First-principles data

| compound | symmetry | functional | result |
|---|---|---|---|
| magnesium(0001) in contact with Hf-terminated hafnium diboride (0001) | - | r²SCAN+rVV10 | work of separation 2.56 J/m²; work of adhesion (at most twice the metal's surface energy) 1.33 J/m²; contact angle 0 degrees; spacing 2.70 Å |
| VFeNiRh | Pmmm | r²SCAN + spin-orbit coupling | spin magnetisation 0.42 T |
| Cs2Cd2ZnSnSb4 | C222 | HSE06 | volume 38.9 Å³/atom |
| cubic perovskite KMgF3 | - | SCAN | energy of formation -3.62 eV/atom |